Calculated properties

Within r2SCAN, WRh4Pt4 (I4/mmm) is found to have a bulk modulus of 289 GPa.
TlLi2CsBr6 (P1, triclinic) was studied in r2SCAN+rVV10, where its energy above hull equals 47 meV/atom, its cohesive energy equals 2.85 eV/atom, its density equals 4.37 g/cm³ and its formation energy with spin-orbit coupling equals -1.317 eV/atom.
Within GW (G₀W₀@r2SCAN), Co2BiF9 (C2, monoclinic) is found to have a quasiparticle weight at valence top of 0.64 and a quasiparticle weight at conduction bottom of 0.59.
Within r2SCAN+rVV10, claudetite (As2O3) (P21/c) is found to have an electrons per atom (filled shells, As 4s) of 1.4, a band centre from the valence band top (filled shells, As 4s) of -6.78 eV, an electrons per atom (filled shells, As 4p) of 1.7, a band centre from the valence band top (filled shells, As 4p) of -3.67 eV, an electrons per atom (filled shells, O 2p) of 4.9 and a band centre from the valence band top (filled shells, O 2p) of -3.25 eV.
PtCoMg2Sb2 (P-4m2, tetragonal) was studied in LDA, where its theoretical band gap equals 0.0 eV.
Y vacancy in YAlTeO6 (P-31c) (in the growth that favours it most) was studied in r2SCAN with HSE06 band edges, where its formation energy with Fermi level at valence band top (charge +3) equals 4.37 eV, its formation energy with Fermi level at valence band top (charge +2) equals 5.07 eV, its formation energy with Fermi level at valence band top (charge +1) equals 6.13 eV, its formation energy with Fermi level at valence band top (charge -2) equals 11.24 eV and its formation energy with Fermi level at valence band top (charge -3) equals 13.68 eV.
SC16 gallium monoarsenide (Pa-3, cubic) was studied in r2SCAN + SOC (remark: The undoped crystal's own electrons and holes change the coefficient by 10 μV/K or more up to 10¹⁹ per cm³ at 300 K, up to 10¹⁹ at 600 K and up to 10²⁰ at 900 K, and the second set's often at heavier doping and lower temperature too. Those values, of which some even have their sign reversed, hang on the gap, and on giving electrons and holes the same relaxation time. r2SCAN can close a real gap), where its undoped conductivity over relaxation time (300 K) equals 0.53 ×10¹⁸ per Ω m s, its undoped conductivity over relaxation time (600 K) equals 1.4 ×10¹⁸ per Ω m s and its undoped conductivity over relaxation time (900 K) equals 2.8 ×10¹⁸ per Ω m s.
Within HSE06+D3, TiSHCl (R3m) (+0.8% biaxial strain in the (0001) plane) is found to have a mean electron mass of 1.85 electron masses.
FeUS3 (Cmcm, orthorhombic) (+2.4% strain along the [001] axis, no transverse cell relaxation) was studied in HSE06 (remark: doubtful: the cell isn't fully relaxed), where its net moment equals 1.2 μB per atom.
Within r2SCAN+rVV10, CeNa2Cs3Br9 (P-3m1, trigonal) is found to have an energy above hull of 41 meV/atom, a cohesive energy of 3.39 eV/atom and a density of 4.00 g/cm³.
Within HSE06, gallium phosphide (100) on zinc silicon arsenide (100), fit 2 (remark: not checked against measurements) is found to have a valence offset (film less substrate) of -0.36 eV and a conduction offset (film less substrate) of 0.17 eV.
Within HSE06, ordered Ge0.3125Si0.6875(010) (P1, triclinic) (Ge-terminated, with Si and Si beneath, from the bulk band edges) is found to have a surface electron affinity of 4.1 eV.
Within r2SCAN, AlTaMn2(111) (Fm-3m, cubic) (terminated by half a layer of Mn, with Ta beneath) is found to have a work function of 4.0 eV.
Within r2SCAN, Ni7Ge (P-6m2, hexagonal) is found to have a nearest neighbours (Ni–Ni) of 2.43 Å and a nearest neighbours (Ni–Ge) of 2.48 Å.
Within r2SCAN+rVV10, Si3Ge(110) [diamond structure (100)]/calcium orthostannate (010) is found to have a work of separation of 2.73 J/m², a shortest distance across of 1.64 Å and an interface dipole of 0.32 eV.
Within r2SCAN+rVV10, Fr2PdPo2 (Immm) is found to have a nearest neighbours (Pd–Po) of 2.76 Å and a nearest neighbours (Fr–Po) of 3.93 Å.
Within r2SCAN+U, Cs2Sr2NpO6 (C2/m) is found to have a field gradient Vzz (Cs) of -16.2 ×10²¹ V/m², a field gradient's asymmetry (Cs) of 0.16, a quadrupole coupling size (Cs) of 1.34 MHz, a highest NQR line (Cs) of 0.287 MHz, a field gradient Vzz (Sr) of 9.06 ×10²¹ V/m² and a field gradient's asymmetry (Sr) of 0.13.
Within SevenNet-0 (machine-learned potential), Ta4W3Nb2 (P-3m1, trigonal) is found to have an elastic constant C44 of 30.84 GPa, a Poisson's ratio (Hill average) of 0.431, a longitudinal speed of sound in a polycrystal of 4.244 km/s, a transverse speed of sound in a polycrystal of 1.478 km/s and an elastic Debye temperature of 192.8 K.
Within r2SCAN, Li3Pa3VSe8 (R-3m) is found to have an electrons per atom (filled shells, Pa 6d) of 2.4, an electrons per atom (filled shells, Pa 5f) of 1.9, a band centre from the Fermi level (filled shells, Pa 5f) of -1.04 eV, an electrons per atom (filled shells, V 3d) of 3.7, a band centre from the Fermi level (filled shells, V 3d) of -1.61 eV and an electrons per atom (filled shells, Se 4p) of 4.6.
Within r2SCAN, SnGe3 (P-4m2) is found to have a mean on site force constant (Sn) of 168 N/m and a mean on site force constant (Ge) of 161 N/m.
Zn4AuBa5 (P4/mmm, tetragonal) was studied in r2SCAN, where its states at the Fermi level per eV per atom of its element (Ba 5d) equals 1.07, its states at the Fermi level per eV per atom of its element (Au 5d) equals 0.066 and its states at the Fermi level per eV per atom of its element (Zn 3d) equals 0.006.
Within r2SCAN, AlZnHf2 (Amm2, orthorhombic) is found to have a quadrupole coupling size (Al) of 7.98 MHz and a highest NQR line (Al) of 2.39 MHz.
GaCuSeS (I2_12_12_1, orthorhombic) was studied in r2SCAN, where its mean phonon frequency (Cu) equals 118 cm-1, its mean phonon frequency (Ga) equals 177 cm-1, its mean phonon frequency (Se) equals 168 cm-1 and its mean phonon frequency (S) equals 276 cm-1.
Ni5CrSb (P4/mmm, tetragonal) was studied in r2SCAN, where its states at the Fermi level equals 0.54 per eV per atom.
Cu6IrO8Cl (Fm-3m) was studied in r2SCAN, where its energy above hull equals 0.0 meV/atom, its cohesive energy equals 4.20 eV/atom, its density equals 6.61 g/cm³ and its formation energy with spin-orbit coupling equals -0.805 eV/atom.
The N-N pair (N_O–N_O) in monoclinic hafnium(IV) oxide was studied in HSE06 (remark: N_O–N_O(+6) may not be converged; the host may rearrange around N_O(+6); N_O(+6) may not be converged), where its binding energy (positive if they attract) (Fermi level at the host's own trapped hole's level) equals -1.91 eV.
Within r2SCAN, Cs3BSe3O12 (P2_1/c, monoclinic) is found to have an energy above hull of 0.0 meV/atom, a cohesive energy of 4.03 eV/atom and a density of 3.88 g/cm³.
SrZn11Al (C2/m) was studied in r2SCAN, where its nearest neighbours (Zn–Zn) equals 2.56 Å, its nearest neighbours (Zn–Al) equals 2.61 Å and its nearest neighbours (Sr–Zn) equals 3.19 Å.
Ag2CrBr6 (P-1) was studied in HSE06, where its theoretical gap of one spin equals 3.82 eV.
Within r2SCAN, Fe2MoAl (Fm-3m) is found to have a net moment of 0.0 μB per atom.
VWCrMn (F-43m) was studied in r2SCAN, where its interband ε2 (3 eV) equals 28 and its interband ε2 (5 eV) equals 17.
Within r2SCAN+U, plutonium oxide chloride (P4/nmm, tetragonal) is found to have a magnetisation of 1.05 T.